First-principles data

* Cu3Ni2SbO6 in C2/m, no. 12: r²SCAN mass per unit volume 6.27 g/cc, E_hull (compound itself excluded from the hull) -35 meV atom⁻¹, cohesive energy Ec 4.47 eV/atom